DFT results

- Ba5SrTa2N6 [Amm2]: DFT (PBEsol) volume of the unit cell 618.0 Å³, number of formula units Z 2
- rhombohedral Sn3Ge4Se4Te3 [R3m, rhombohedral]: DFT (PBEsol) volume of the unit cell (hexagonal axes, 42 atoms) 1074 Å³
- rhombohedral KCs3H4S4 [R3m, rhombohedral]: DFT (r2SCAN) volume of the unit cell (hexagonal axes) 1065 Å³, number of formula units Z 3, volume per atom 29.57 Å³
- orthorhombic AlIn2BAs4 [Amm2, orthorhombic]: r²SCAN0 volume of the unit cell 361.1 Å³, number of atoms in the cell 16
- orthorhombic Ti3MgO [Cmcm, orthorhombic]: DFT (r2SCAN) volume of the unit cell 296.8 Å³, number of atoms in the cell 20, volume per atom 14.84 Å³
- W5Nb4 [C2/m]: DFT (PBEsol) volume of the unit cell 294.8 Å³, number of atoms in the cell 18
- trigonal WHf3Ti2C3 [P3m1, trigonal]: DFT (LDA) volume of the unit cell (9 atoms) 125.7 Å³
- rhombohedral Sn2Ag [R-3m, rhombohedral]: DFT (PBEsol) volume of the unit cell (hexagonal axes) 223.2 Å³, number of formula units Z 3, volume per atom 24.80 Å³
- monoclinic TiHf2O6 [P2_1/c, monoclinic]: DFT (r2SCAN) volume of the unit cell (36 atoms) 400.3 Å³
- TiNb2Mo [Fm-3m]: DFT (r2SCAN) volume of the unit cell (Z = 4) 271.5 Å³, volume per atom 16.97 Å³
- rhombohedral CrIn6O12 [R-3, rhombohedral]: SCAN volume of the unit cell (hexagonal axes, Z = 3) 679.5 Å³, volume per atom 11.92 Å³
- TaO2 [I41/amd]: DFT (PBEsol) volume of the unit cell (12 atoms) 139.9 Å³
- hexagonal Bi2GaZr3Hf3 [P-62m, hexagonal]: HSE12s volume of the unit cell 200.8 Å³, number of atoms in the cell 9
- tetragonal InMgBaLiSe4 [I-4, tetragonal]: DFT (r2SCAN) volume of the unit cell (Z = 2) 443.4 Å³
- tetragonal BiPt2Sc5 [I4/mcm, tetragonal]: DFT (r2SCAN) volume of the unit cell (Z = 4) 692.8 Å³
- hexagonal MnLiSe2 [P-6m2, hexagonal]: DFT (r2SCAN) volume of the unit cell (Z = 1) 86.96 Å³
- SrY5As4 [P-3m1]: r²SCAN+rVV10 volume of the unit cell 287.7 Å³, number of atoms in the cell 10
- tetragonal ordered Ta0.5Nb0.5Mo3 [P4/mmm, tetragonal]: r²SCAN+SOC volume of the unit cell 129.0 Å³, number of atoms in the cell 8
- K2TiS3 [C2/c]: DFT (r2SCAN) volume of the unit cell (Z = 4) 636.5 Å³
- La2Ir2Al [C2/c]: DFT (r2SCAN) volume of the unit cell (20 atoms) 447.4 Å³
- rhombohedral IrCo3Li4Te8 [R-3m, rhombohedral]: r²SCAN+rVV10 volume of the unit cell (hexagonal axes) 1241 Å³, number of formula units Z 3
- triclinic UHCl6 [P-1, triclinic]: r²SCAN+rVV10 volume of the unit cell 207.3 Å³, number of formula units Z 1
- Mn2PtBe2 [Cmmm]: r²SCAN+rVV10 volume of the unit cell 235.6 Å³, number of formula units Z 4
- orthorhombic CoCs2O3 [Cmce, orthorhombic]: r²SCAN+U volume of the unit cell (48 atoms) 1041 Å³, volume per atom 21.68 Å³